{"formula": "Nb13CuO33", "sg": "C2/m", "case": "conduction-band electrons", "xc": "HSE06 with spin–orbit coupling", "Seebeck coefficient (1e+18 cm⁻³ doping, 300 K) [μV/K]": -519, "Seebeck coefficient (1e+19 cm⁻³ doping, 300 K) [μV/K]": -320, "Seebeck coefficient (1e+20 cm⁻³ doping, 300 K) [μV/K]": -119, "Seebeck coefficient (1e+21 cm⁻³ doping, 300 K) [μV/K]": -24}